DFT results

With PET-OMat-S (machine-learned potential), we obtain for rhombohedral Al4NAs2P [No. 160] a cell volume V (hexagonal axes) of 464.6 Å³, a number of formula units Z of 3 and a volume per atom of 19.36 Å³.